Ga₂NpCl₆ (gallium neptunium chloride) (P4₂/mnm, No. 136) was studied in r²SCAN+U, where its total spin moment equals 0.00 μB per formula unit.
Bi₂FeAlS₆ (bismuth iron aluminum sulfide) (R3, No. 146) was studied in BLYP (remark: another spin order may be lower), where its total spin moment equals 4.98 μB per formula unit.
Within DFT-PBEsol, Sr₃NiN₃ (strontium nickel nitride) (Cmcm, No. 63) is found to have a total spin moment of 0.00 μB per formula unit.
Within r²SCAN+rVV10, InSb₂S₄I (C2/m, No. 12) is found to have a total spin moment of 0.00 μB per formula unit.
Cs₂TlNiF₆ (cesium thallium nickel fluoride) (Fm3̄m, No. 225) was studied in WC (remark: another spin order may be lower), where its total spin moment equals 1.0 μB per formula unit.
Within DFT-r2SCAN, CaMgZn₂O₄ (calcium magnesium zinc oxide) (Cmmm, No. 65) is found to have a total spin moment of 0.00 μB per formula unit.
CrV₂NbN₄ (chromium vanadium niobium nitride) (C2/m, No. 12) was studied in DFT-PBEsol (remark: another spin order may be lower), where its total spin moment equals 2.60 μB per formula unit.
KLi₂Gd₂As₃ (potassium lithium gadolinium arsenide) (P6̄m2, No. 187) was studied in DFT-r2SCAN, where its total spin moment equals 14.0 μB per formula unit.
Within DFT-HSE06, LaNa₂IO₆ (R3̄, No. 148) is found to have a total spin moment of 0.00 μB per formula unit.
Li₂CuO₅ (lithium copper oxide) (Amm2, No. 38) was studied in DFT-PBE, where its total spin moment equals 0.00 μB per formula unit.
intermetallic Sc₅Co₄Ga (P4/mmm, No. 123) was studied in TASK (remark: other calculations of this phase find no net moment), where its total spin moment equals 1.50 μB per formula unit.
Within DFT (LDA), intermetallic FeCoPtNi (Pmmm, No. 47) is found to have a total spin moment of 5.39 μB per formula unit.